hybrid DFT (HSE06) gives scandium zirconium nitride (ScZrN$_2$) (space group R$\bar{3}$m) a unit-cell volume (hexagonal axes) of 138.8 Å³, a number of atoms in the cell of 12 and a volume per atom of 11.57 Å³.